Computed values

trigonal TlKS (P3m1, trigonal) by PET-OMat-S (machine-learned potential) => lowest optical phonon at the zone centre (negative if imaginary) 76.97 cm⁻¹
hexagonal LuCaNaH6 (P-6, hexagonal) by DFT-r2SCAN => lowest optical phonon at the zone centre (negative if imaginary) 44.44 cm⁻¹
zinc-blende Si0.5Ge0.5, under biaxial strain of +1.2% in the (110) plane by PET-MAD-S 1.6 (machine-learned potential) => lowest optical phonon at the zone centre (negative if imaginary) 400.2 cm⁻¹, mean lattice thermal conductivity at 300 K 131.7 W/(m K), mean lattice thermal conductivity at 300 K with a single isotope of each element 190.7 W/(m K)
tetragonal Sr2SH2 (I4/mmm, tetragonal), with the lattice vectors of Ba2SH2 by DFT-HSE06 => lowest optical phonon at the zone centre (negative if imaginary) -30.38 cm⁻¹
trigonal K3ClBr2 (P-3m1, trigonal) by DFT-HSE06 => lowest optical phonon at the zone centre (negative if imaginary) 53.81 cm⁻¹
tetragonal Cu5Co (P4/mmm, tetragonal) by DFT-r2SCAN => lowest optical phonon at the zone centre (negative if imaginary) 89.31 cm⁻¹
trigonal ordered GeS0.5SeTe0.5 (P3m1, trigonal) by rVV10 => lowest optical phonon at the zone centre (negative if imaginary) 17.11 cm⁻¹
orthorhombic potassium metagallate (Pna2_1, orthorhombic) by HISS => lowest optical phonon at the zone centre (negative if imaginary) 67.41 cm⁻¹
CsGeP (P3m1) by DFT-PBEsol (remark: doubtful: two programs disagree under PBEsol) => lowest optical phonon at the zone centre (negative if imaginary) 71.28 cm⁻¹
cubic LuBa2PO6 (Fm-3m, cubic), under biaxial strain of +0.8% in the (001) plane by HISS+SOC => lowest optical phonon at the zone centre (negative if imaginary) 140.9 cm⁻¹
tetragonal CdLi2I4 (P-42m, tetragonal), under biaxial strain of -1.2% in the (001) plane by DFT-r2SCAN => lowest optical phonon at the zone centre (negative if imaginary) 39.57 cm⁻¹, mean electronic relative permittivity 3.493, long-wavelength refractive index (mean over directions) 1.869, birefringence (extraordinary less ordinary index) 0.006
tetragonal lead diselenide (I4/mcm, tetragonal), under an applied pressure of 0.5 GPa by GFN1-xTB (tight binding) => lowest optical phonon at the zone centre (negative if imaginary) 33.85 cm⁻¹
BeO2 (Pa-3), +2% biaxial strain in the (001) plane by AM05 => lowest optical phonon at the zone centre (negative if imaginary) 287.1 cm⁻¹, mean electronic relative permittivity 3.784, long-wavelength refractive index (mean over directions) 1.945
TiPt6Pd (P4/mmm) by DFT-r2SCAN => lowest optical phonon at the zone centre (negative if imaginary) 86.20 cm⁻¹
tetragonal Au2VNb (P4/mmm, tetragonal), under biaxial strain of +0.75% in the (110) plane by PET-OMat-S (machine-learned potential) => lowest optical phonon at the zone centre (negative if imaginary) 63.23 cm⁻¹
rhombohedral LiCNS (R3m, rhombohedral) by PET-OMAD-S (machine-learned potential) => lowest optical phonon at the zone centre (negative if imaginary) 103.4 cm⁻¹